Simulation summary

silver lead manganese bromide (Ag₂PbMnBr₈) (P2/m, monoclinic) by r2SCAN+U+rVV10 → DOS at EF 0.58 per eV per atom